NbAlO4 in C2/c, No. 15
functional: vdW-DF-cx
cell volume: 228.2 Å³
number of atoms in the cell: 24

Ga4Zn2ZrHf in I4/mmm, No. 139
functional: r2SCAN-L
cell volume: 262.9 Å³
number of atoms in the cell: 16